Q: What does r²SCAN+U give for CrSrP2O7 [#14]?
A: The elastic constant (C46) is -14.8 GPa.

Task: estimate the r2SCAN result for Ga2Pd4MgLa [#166].
Answer: field gradient Vzz (La) -13.4 ×10²¹ V/m², field gradient's asymmetry (La) 0.00, quadrupole coupling size (La) 66.9 MHz, highest NQR line (La) 14.3 MHz, field gradient Vzz (Mg) 0.28 ×10²¹ V/m² and field gradient's asymmetry (Mg) 0.00

Task: estimate the r2SCAN result for Bi2YbO4I [#123] (evaluated at temperature T = 600 K).
Answer: cubic forces at classical thermal displacements percent of harmonic 22, four phonon percent of heat carrying phonons scattering 17 and tunnelling percent of conductivity 11

Q: What does r²SCAN+rVV10 give for InY4Se3 [#65]?
A: The plasma frequency is 3.33 eV, the rms Fermi velocity is 5.11 ×10⁵ m/s, the resistivity times mean free path is 24.3 ×10⁻¹⁶ Ω m², the lowest plasma frequency is 2.91 eV, the highest plasma frequency is 3.69 eV and the resistivity times mean free path along best axis is 22.0 ×10⁻¹⁶ Ω m².

Task: estimate the r2SCAN result for Cu2ZnSnS4 [I-4] (-3.6% uniaxial strain along [110]).
Answer: energy relative to the unstrained cell 7.529 meV/atom and uniaxial stress, positive in tension -3.267 GPa

Q: What does r²SCAN+rVV10 give for Sr6I7Br5 [Amm2]?
A: The nearest neighbours (Sr–Br) is 2.97 Å and the nearest neighbours (Sr–I) is 3.18 Å.

Task: estimate the r²SCAN+rVV10 result for C5H6O6U [#14].
Answer: magnetic moment 0.0 μB per atom

Q: What does r2SCAN give for Y4Mg2C [Cmmm]?
A: The unscreened plasma energy of free electrons is 1.15 eV, the least unscreened plasma energy over polarisations is 1.03 eV, the lowest plasmon is 12.35 eV, the sunlight absorbed by an opaque piece is 48 %, the daylight through a 10 nm film is 32 % and the width of hyperbolic range is 0.00 eV.

Task: estimate the r²SCAN with HSE06 band edges result for a carbon-for-nitrogen substitution (C(N)) in Al3ScN4 [#8] (2a site (0.3, 0, 0.29), most favorable growth conditions for the defect).
Answer: formation energy with Fermi level in mid gap 1.05 eV

Q: What does r²SCAN+rVV10 give for IrPtS4 [#12]?
A: The colour CIELAB (L*) is 68, the colour CIELAB (a*) is -2, the colour CIELAB (b*) is -4 and the colour CIELAB (C*) is 5.

Q: What does r2SCAN give for BiLaO2Se [#11]?
A: The volume is 21 Å³ per atom.

Task: estimate the r2SCAN result for GaMgN [#129] (evaluated at temperature T = 300 K) (remark: metallic, and in good metals electrons carry most of the heat; the lattice part leaves out scattering by electrons, so may be too high).
Answer: lattice thermal conductivity 9.5 W/(m K), isotopically pure lattice thermal conductivity 9.7 W/(m K), lattice thermal conductivity in 100 nm grains 6.9 W/(m K), lattice thermal diffusivity 3.5 mm²/s, isochoric heat capacity 2.70 MJ/(m³ K) and heat capacity weighted anharmonic linewidth percent of frequency 1.8

Q: What does r²SCAN shifted to the HSE06 gap give for ZnCu2O4 [#88]?
A: The calculated onset above band gap is 0.06 eV, the onset of direct absorption at 10 per μm is 2.31 eV, the direct absorption at 589 nm is 1.6 per μm and the efficiency of an ideal solar cell 0.5 μm thick by direct absorption is 20.2 %.

Q: What does r²SCAN with HSE06 band edges give for a silver-on-zinc antisite defect (Ag(Zn)) in GaZn2AgSe4 [#121] (optimal growth conditions for forming the defect)?
A: The formation energy with Fermi level in mid gap is 0.20 eV.

Task: estimate the r²SCAN with spin–orbit coupling result for negative charge carriers (e⁻) in Bi2Ge2Te5 [#160] (remark: The undoped crystal's own electrons and holes change the coefficient by 10 μV/K or more up to 10²⁰ per cm³ at 300 K, up to 10²⁰ at 600 K and up to 10²¹ at 900 K, and the second set's often at heavier doping and lower temperature too. Those values, of which some even have their sign reversed, hang on the overlap, and on giving electrons and holes the same relaxation time. r2SCAN can close a real gap. HSE06 gives these bands no gap).
Answer: Seebeck coefficient at 300 K (doping 1e+18 per cm³) 44 μV/K, Seebeck coefficient at 300 K (doping 1e+19 per cm³) 33 μV/K, Seebeck coefficient at 300 K (doping 1e+20 per cm³) -82 μV/K and Seebeck coefficient at 300 K (doping 1e+21 per cm³) -53 μV/K

Q: What does r²SCAN+rVV10 give for a rhombohedral Ga2O3(0001)/trigonal BaMg2P2(0001) stack?
A: The work of separation is 1.90 J/m², the shortest distance across is 1.99 Å and the interface dipole is 0.40 eV.